First-principles data

Y2Pd3ZnSi4 (P-4m2) | DFT (r2SCAN) | average QTAIM atomic volume of Y: 15.3 Å^3 | average QTAIM atomic volume of Pd: 20.9 Å^3 | average QTAIM atomic volume of Zn: 14.2 Å^3 | average QTAIM atomic volume of Si: 15.8 Å^3
La4PS3 (I4/mmm) | r2SCAN+rVV10 | average QTAIM atomic volume of La: 22.5 Å^3 | average QTAIM atomic volume of P: 31.4 Å^3 | average QTAIM atomic volume of S: 28.4 Å^3
EuScAs (I4/mmm) | DFT (r2SCAN) | average QTAIM atomic volume of Eu: 23.2 Å^3 | average QTAIM atomic volume of Sc: 16.3 Å^3 | average QTAIM atomic volume of As: 34.1 Å^3
Ba2MgGa (Cmcm) | DFT (r2SCAN) | average QTAIM atomic volume of Ba: 33.7 Å^3 | average QTAIM atomic volume of Mg: 22.7 Å^3 | average QTAIM atomic volume of Ga: 50.6 Å^3
NaFe3(CO3)4 (R32) | r2SCAN+U | average QTAIM atomic volume of Na: 8.4 Å^3 | average QTAIM atomic volume of Fe: 8.9 Å^3 | average QTAIM atomic volume of C: 2.9 Å^3 | average QTAIM atomic volume of O: 13.3 Å^3
Ca3LaRh8 (R3m) | DFT (r2SCAN) | average QTAIM atomic volume of Ca: 12.6 Å^3 | average QTAIM atomic volume of La: 19.8 Å^3 | average QTAIM atomic volume of Rh: 19.7 Å^3
SrS3O10 (P21/c) | DFT (r2SCAN) | average QTAIM atomic volume of Sr: 16.9 Å^3 | average QTAIM atomic volume of S: 3.9 Å^3 | average QTAIM atomic volume of O: 16.9 Å^3
K5V3F14 (Cccm) | r2SCAN+U | average QTAIM atomic volume of K: 19.4 Å^3 | average QTAIM atomic volume of V: 7.8 Å^3 | average QTAIM atomic volume of F: 15.4 Å^3
C18H16O5 (Cc) | r2SCAN+rVV10 | average QTAIM atomic volume of C: 9.4 Å^3 | average QTAIM atomic volume of H: 6.4 Å^3 | average QTAIM atomic volume of O: 15.6 Å^3
Tl2Fe(CO3)2 (C2/m) | r2SCAN+U+rVV10 | average QTAIM atomic volume of Tl: 25.5 Å^3 | average QTAIM atomic volume of Fe: 9.3 Å^3 | average QTAIM atomic volume of C: 3.4 Å^3 | average QTAIM atomic volume of O: 13.6 Å^3
MgPTe3 (C2/m) | r2SCAN+rVV10 | average QTAIM atomic volume of Mg: 6.7 Å^3 | average QTAIM atomic volume of P: 18.6 Å^3 | average QTAIM atomic volume of Te: 42.4 Å^3
Pd4CuAg3 (I4/mmm) | DFT (r2SCAN) | average QTAIM atomic volume of Pd: 16.2 Å^3 | average QTAIM atomic volume of Cu: 11.8 Å^3 | average QTAIM atomic volume of Ag: 15.3 Å^3
Cs2Zn4V4O15 (C2/c) | DFT (r2SCAN) | average QTAIM atomic volume of Cs: 37.8 Å^3 | average QTAIM atomic volume of Zn: 11.1 Å^3 | average QTAIM atomic volume of V: 7.7 Å^3 | average QTAIM atomic volume of O: 18.2 Å^3
La5BiSe4 (Immm) | r2SCAN+rVV10 | average QTAIM atomic volume of La: 24.0 Å^3 | average QTAIM atomic volume of Bi: 42.6 Å^3 | average QTAIM atomic volume of Se: 33.8 Å^3
Mg2TiIn4 (I4/mmm) | DFT (r2SCAN) | average QTAIM atomic volume of Mg: 7.2 Å^3 | average QTAIM atomic volume of Ti: 14.5 Å^3 | average QTAIM atomic volume of In: 32.5 Å^3
Ti2GeSi (Amm2) | DFT (r2SCAN) | average QTAIM atomic volume of Ti: 10.9 Å^3 | average QTAIM atomic volume of Ge: 20.2 Å^3 | average QTAIM atomic volume of Si: 19.4 Å^3